Computed values

Compound, Space group, Theory, Elastic constant (C11) [GPa], Elastic constant (C12) [GPa], Elastic constant (C13) [GPa], Elastic constant (C22) [GPa], Elastic constant (C23) [GPa], Elastic constant (C33) [GPa]
BCoFe, "Fmmm, No. 69", r2SCAN, 416, 177, 171, 491, 147, 478